## Pt3Co7Fe2 (space group Cm), (001)-plane biaxial strain: -3%
mBEEF results
net spin moment: 1.6 Bohr magnetons per atom

## B5C2 (space group Aea2)
r2SCAN results
net spin moment: 0.0 Bohr magnetons per atom